DFT results

| formula | symmetry | case | functional | remark | result |
|---|---|---|---|---|---|
| Sr4SbAsO | I4mm | electrons | r2SCAN with spin–orbit coupling | - | Seebeck coefficient at 300 K and a carrier concentration of 1e+18 cm⁻³ -352 uV/K; Seebeck coefficient at 300 K and a carrier concentration of 1e+19 cm⁻³ -168 uV/K; Seebeck coefficient at 300 K and a carrier concentration of 1e+20 cm⁻³ -51 uV/K |
| La2Zr2O7 | Fd-3m | - | r2SCAN shifted to the HSE06 gap | - | photon energy at which the direct absorption coefficient reaches 10 μm⁻¹ 6.40 eV; linear absorption coefficient (direct transitions, 589 nm) 0.00 per μm; maximum theoretical PV efficiency for a 0.5-micrometer-thick absorber (direct absorption only) 0.0 % |
| Ca4PbSn | P4/mmm, #123 | - | r2SCAN shifted to the HSE06 gap with spin–orbit coupling | - | theoretical energy difference ΔE (absorption onset minus band gap) 0.28 eV; photon energy at which the direct absorption coefficient reaches 10 μm⁻¹ 1.46 eV; linear absorption coefficient (direct transitions, 589 nm) 27 per μm; maximum theoretical PV efficiency for a 0.5-micrometer-thick absorber (direct absorption only) 18.1 % |
| CuGeS3 | P21/m, #11 | evaluated at temperature T = 300 K | r2SCAN+rVV10 | metallic, and in good metals electrons carry most of the heat; the lattice part leaves out scattering by electrons, so may be too high | κ_L along a in a single 100 nm grain 3.1 W/mK; lattice thermal conductivity along the b axis within a single 100 nm grain 9.6 W/mK; lattice thermal conductivity along the c axis within a single 100 nm grain 0.54 W/mK |